| compound | symmetry | method | result |
|---|---|---|---|
| SnPtS$_4$ | C2/m | r²SCAN+rVV10 | unit cell volume 251.4 Å³; number of formula units Z 2 |
| ZrSi7 | Fm-3m | PET-MAD-S 1.6 (machine-learned potential) | unit cell volume 472.4 Å³; number of atoms in the cell 32; volume per atom 14.76 Å³ |